## BaWO₃(SeO₃) (space group P2₁/c)
DFT-r2SCAN results
bulk elastic modulus: 59 GPa

## Sc₅ZrRu₆ (space group C2/m), Y_Sc (site 3 of 3), substitution level 1/10
DFT-HSE06 results
substitution energy: 0.75 eV

## NiAuSb₄ (space group P2₁/c)
DFT-r2SCAN results
unscreened Drude ħω_p: 4.14 eV
unscreened plasma energy (minimum over polarisation directions): 4.06 eV
position of the lowest plasmon resonance: 16.10 eV
negative of the ratio of the real to the imaginary part of the permittivity at 633 nm: 0.05
percentage of solar radiation absorbed by an opaque slab: 36 %
luminous transmittance of a 10 nm thick film: 11 %

## ordered Hg₀.₅Zn₀.₅Te (space group R3m)
r2SCAN+rVV10 results
calculated band gap: 0.40 eV

## Rb₂NaIrO₆ (space group Fm-3m)
DFT-PBEsol results
polycrystalline shear modulus in the Voigt-Reuss-Hill approximation: 26.40 GPa
aggregate Young's modulus Y (VRH): 66.37 GPa
second-order elastic constant C11: 82.54 GPa
second-order elastic constant C12: 27.05 GPa
second-order elastic constant C44: 25.53 GPa

## C10H12Cl4MnN2 (space group P-1)
r2SCAN+rVV10 results
electron band mass: 16.00 mₑ

## YScCTe (space group P-6m2)
DFT-r2SCAN results
electric field gradient (EFG) V_zz at yttrium nuclei: 1.78 ×10²¹ V/m²
Y-site field-gradient asymmetry parameter: 0.00
electric field gradient (EFG) V_zz at scandium nuclei: 0.62 ×10²¹ V/m²
Sc-site field-gradient asymmetry parameter: 0.00
magnitude of the Sc quadrupole coupling constant: 3.30 MHz
highest-frequency Sc NQR line: 0.706 MHz

## AgZn₂AlTe₄ (space group I-42m), temperature: 300, mass of: Ag, mass: 63.5
Boltzmann equation in r2SCAN+rVV10, with Ag's mass set to 63.5 results
r2SCAN Boltzmann-transport lattice thermal conductivity κ_lat at room temperature, averaged over x, y and z, with the mass of one element artificially changed: 5.95 W m⁻¹ K⁻¹
lattice thermal conductivity along the most conductive direction at room temperature (BTE, r2SCAN, atomic mass of one element changed): 6.08 W m⁻¹ K⁻¹
minimum over directions of the lattice thermal conductivity κ_l at room temperature from r2SCAN Boltzmann transport with mass substitution on one element: 5.69 W m⁻¹ K⁻¹
κ_L,max/κ_L,min at room temperature (r²SCAN, BTE, mass of one element modified): 1.07
r2SCAN BTE isotope-pure κ_ph at room temperature, averaged over directions, with one element assigned a different mass: 6.04 W m⁻¹ K⁻¹
r²SCAN BTE mode-averaged phonon linewidth normalized by frequency at room temperature with mass substitution on one element: 1.37 %